Calculated properties

crystal & symmetry & theory & result \\
\hline
TiTaRu$_{2}$ & P4/mmm, No. 123 & AM05 & cell volume 58.85 Å³; number of atoms in the cell 4 \\
In$_{2}$Al$_{4}$P$_{5}$As & P3m1, No. 156 & r2SCAN+D3(BJ) & cell volume (Z = 1) 267.5 Å³ \\
UGe3 & Pm-3m & DFT (r2SCAN) & cell volume 73.20 Å³; number of atoms in the cell 4 \\
Os$_{4}$Te$_{3}$Se$_{5}$ & P1, No. 1 & r2SCAN+rVV10 & cell volume 231.7 Å³; number of atoms in the cell 12 \\
Mg$_{3}$Cd$_{3}$Se$_{2}$Te$_{4}$ & P3m1, No. 156 & AM05+U & cell volume (Z = 1) 380.8 Å³ \\
LaScZn$_{4}$ & P6/mmm, No. 191 & DFT (r2SCAN) & cell volume 120.9 Å³; number of formula units Z 1 \\
Pr$_{3}$CBr$_{5}$ & P-1, No. 2 & r2SCAN+rVV10 & cell volume 555.8 Å³; number of formula units Z 2 \\
La$_{5}$Bi$_{2}$O$_{12}$ & C2/m, No. 12 & r2SCAN+rVV10 & cell volume 627.0 Å³; number of atoms in the cell 38 \\